First-principles data

rhombohedral ordered ScTe₀.₅Se₀.₅ in R3m was studied in r²SCAN, quasi-harmonic to first order, at constant pressure, with the electrons' part, if any, where its heat capacity at constant pressure at 300 K (r2SCAN) equals 48.6 J/(mol K).

Nb2VGe6 in C222 was studied in r2SCAN, where its E_above_hull equals 43 meV atom⁻¹, its cohesive energy of the solid equals 4.79 eV/atom, its DOS at the Fermi level equals 0.37 per eV per atom, its unenhanced Sommerfeld coefficient γ equals 7.83 mJ/(mol K²) and its volumetric mass density equals 7.92 g/cc.